Al₅Ag₅Ba₂ (Pmmm) / r²SCAN / absorption cross section per unit volume of a small sphere in water from 400 to 700 nm: 18 μm²/μm³ / absorption cross section per unit volume of a small sphere in water from 700 to 1350 nm: 5.8 μm²/μm³
Sr₂Sb₂Te (I4/mmm) / r2SCAN+rVV10 / absorption cross section per unit volume of a small sphere in water from 400 to 700 nm: 30 μm²/μm³ / absorption cross section per unit volume of a small sphere in water from 700 to 1350 nm: 2.3 μm²/μm³